KSnF4 in #123 by GGA-PBE → calculated density 4.07 g/cm³, formation energy with respect to competing phases 201 meV atom⁻¹, cohesive energy (E_coh) 3.87 eV per atom, N(EF) 0.22 per eV per atom